DFT results

We ran r²SCAN + spin-orbit coupling on p-type carriers in Ta₂FePtSn₂ (I4̄2d) (remark: The undoped crystal's own electrons and holes change the coefficient by 10 μV/K or more up to 10¹⁹ per cm³ at 900 K, and the second set's often at heavier doping and lower temperature too. Those values hang on the gap, and on giving electrons and holes the same relaxation time. HSE06 gives these bands a gap of 1.33 eV) and found that its maximum PF/τ at 300 K is 18 ×10¹⁰ W/(m K² s), its maximum PF/τ at 600 K is 47 ×10¹⁰ W/(m K² s) and its maximum PF/τ at 900 K is 67 ×10¹⁰ W/(m K² s).
When BaAl2 (C2/m) is calculated with r2SCAN, the ρ × λ (worst axis) is 42.2 ×10⁻¹⁶ Ω m².
We ran r2SCAN on Mn₄AlGe (Pmc2₁) and found that its electron occupation of the 3d subshell per manganese atom is 5.7, its normalized first moment of the occupied Mn 3d projected density of states about E_F is -2.89 eV, its electron occupation of the 3p subshell per aluminum atom is 2.7, its normalized first moment of the occupied Al 3p projected density of states about E_F is -3.55 eV, its electron occupation of the 4s subshell per germanium atom is 1.5 and its normalized first moment of the occupied Ge 4s projected density of states about E_F is -9.34 eV.
When Y₅Pt₂Au (I4/mcm) is calculated with r2SCAN, the number of interstitial electrons per formula unit is 0.10.
When C₄HBr₂NO₂ (P2₁/c) is calculated with r²SCAN+rVV10, the bulk modulus K is 16 GPa.
We ran r2SCAN on KCuHfS₃ (Cmcm) and found that its volume is 21 A^3/atom.
We ran r²SCAN+rVV10 on Ba₂Au₂BiSb (P6̄m2) and found that its interband contribution to ε_2 at 3 eV is 9.2 and its interband contribution to ε_2 at 5 eV is 6.7.
When Mg₆Pd₂Cu (P3̄m1) is calculated with r2SCAN, the mean net atomic charge of Mg from Bader analysis is 1.45 e, the mean net atomic charge of Pd from Bader analysis is -3.54 e and the mean net atomic charge of Cu from Bader analysis is -1.62 e.
We ran r2SCAN on Na₃NpV₂Se₆ (C2/m) and found that its electron occupation of the 6d subshell per neptunium atom is 2.3, its electron occupation of the 5f subshell per neptunium atom is 4.0, its normalized first moment of the occupied Np 5f projected density of states about E_F is -1.07 eV, its electron occupation of the 3d subshell per vanadium atom is 3.6, its normalized first moment of the occupied V 3d projected density of states about E_F is -1.34 eV and its electron occupation of the 4p subshell per selenium atom is 4.8.
We ran r²SCAN+D4 on BiCdO2Cl (P21/m) and found that its lowest zone-center optical phonon frequency is 70 1/cm and its highest zone-centre vibrational frequency including the LO shift is 579 1/cm.
When Pd₃PtSb₂ (Cmc2₁) is calculated with r2SCAN, the average Bader volume of Pd is 17.2 Å³, the average Bader volume of Pt is 19.5 Å³ and the average Bader volume of Sb is 17.7 Å³.
We ran MACE-MPA-0 (machine-learned potential) on WPt₂ (I4/mmm) and found that its lowest optical phonon frequency at Γ (imaginary shown as negative) is 75.65 1/cm.
We ran r2SCAN on Pt₂Cu₃Zn₄ (C2/m) and found that its bulk modulus K is 163 GPa.
We ran r²SCAN+rVV10 on C₁₄H₈Cd₃N₁₀S₆ (P1̄) and found that its average Bader volume of Cd is 15.5 Å³, its average Bader volume of C is 10.3 Å³, its average Bader volume of N is 18.0 Å³, its average Bader volume of H is 6.2 Å³ and its average Bader volume of S is 29.1 Å³.
When Sr₂Ni₄GeP₃ (P4mm) is calculated with r2SCAN (remark: metallic, and in good metals electrons carry most of the heat), the B/G is 1.70, the longitudinal acoustic velocity is 4.58 km/s, the shear sound velocity is 2.63 km/s, the v_m is 2.93 km/s, the θ_Debye is 339 K and the minimum lattice thermal conductivity is 0.83 W/m-K.
We ran N12 on Cu₁₀AgAu (C2/m) and found that its density of states within about 0.4 eV of the Fermi energy is 0.288 states/eV per atom and its alloy formation enthalpy from the Cmmm parent compounds Cu₅Au and Cu₅Ag is -0.747 meV/atom.